Simulation summary

crystal; space group; theory; remark; enthalpy of formation [eV atom⁻¹]; measured
rhombohedral ThTiPt4Al2; R-3m; DFT-r2SCAN; -; -1.2; -
orthorhombic lithium cyanide; Pmmn; DFT-r2SCAN; -; -0.3; LiCN (Pnma): formation enthalpy -121 kJ/mol
Ca2BiI; R-3m; optB88-vdW; -; -1.4; -
rhombohedral CuSnAsSe; R3m; DFT-HSE06; -; -0.3; -
orthorhombic TiSnSe4; P2221; LAK; doubtful: it includes the strain energy of another functional's geometry; -0.7; -
orthorhombic Ru2IrAg; Pmmm; DFT (LDA); -; 0.4; -
Ca3SiH2; Cmcm; DFT-r2SCAN; -; -0.6; -
NaLi2PO4; Pnma; DFT-r2SCAN; -; -2.5; -
cubic K3LiO2; Pn-3m; DFT-r2SCAN; -; -1.1; -
triclinic tungsten oxytetrafluoride; P-1; PBE+D3; D3 may have made this false; -2.6; WOF4 (C2/m): formation enthalpy -1407 kJ/mol, or -2.43 eV/atom (298 K)
Zr2VFe3; P63/mmc; DFT-PBEsol; -; -0.3; -
cubic Tl3TaS4; I-43m; DFT-PBE; -; -0.7; -
Cs3Tm2BiSe6; C2/m; r2SCAN+rVV10; -; -1.7; -
tetragonal GdZn12; I4/mmm; DFT-r2SCAN; -; -0.2; -
rhombohedral LiOsSb2O6; R3; SevenNet-0 (machine-learned potential); -; -1.3; -
orthorhombic Ba5Sr5Bi6; Amm2; r2SCAN+rVV10; -; -1.1; -
Nb2C; Pnma; DFT-PBEsol; -; -0.6; Nb2C (phase not stated): formation enthalpy -0.656 eV/atom (298 K)
orthorhombic ZnInRhO4; Imma; DFT-r2SCAN; -; -1.4; -
trigonal silver gallium oxide; P3m1; DFT-PBEsol; -; -1.2; -
monoclinic ZnAu2Cl8; C2/c; r2SCAN+rVV10; -; -0.7; -
hexagonal Hf6CoZn2; P-62m; DFT-r2SCAN; -; -0.2; -
MgZn3Ga2Sb2N8; P1; r2SCAN+rVV10; -; -0.3; -
hexagonal BaHfAs2; P63/mmc; optB88-vdW; -; -1.1; -
trigonal Ag4CuIn; P3m1; DFT-HSE06; doubtful: it includes the strain energy of another functional's geometry; 0.1; -